| compound | symmetry | functional | result |
|---|---|---|---|
| Cs2SiAsP | C2/m | r2SCAN+rVV10 | total magnetic moment 0.00 μB/formula unit |
| CaFe2Si2O8 | P-3c1, no. 165 | PBE+U | magnetic moment per formula unit 0.00 μB |
| LuCo4B | P6/mmm, no. 191 | DFT-LDA | magnetic moment 2.98 μB per formula unit |
| Ir4Cu2Ga9 | P31m, no. 157 | r2SCAN meta-GGA | net magnetic moment 0.00 μB per formula unit |
| Pb31WSe32 | Fmm2 | r2SCAN+rVV10 | magnetic moment per formula unit 3.07 μB |
| SrBe2S3 | Cmcm, no. 63 | r2SCAN+rVV10 | total spin moment per formula unit 0.00 μB |
| SnGe11N16 | Pm, no. 6 | r2SCANh | total magnetic moment 0.00 μB/formula unit |
| Na2TiAs2 | Ibam, no. 72 | DFT (PBEsol) | magnetic moment 0.00 μB per formula unit |
| ThGa2 | I41/amd | r2SCAN+rVV10 | total magnetization per formula unit 0.00 μ_B |
| AgInSiSe4 | I-4, no. 82 | r2SCAN meta-GGA | magnetic moment per formula unit 0.00 μB |
| Nb3Fe2 | P4/mmm, no. 123 | r2SCAN meta-GGA | total spin moment per formula unit 2.35 μB |
| NaGa3Ge | P4/mmm, no. 123 | r2SCAN meta-GGA | net moment 0.00 μB/formula unit |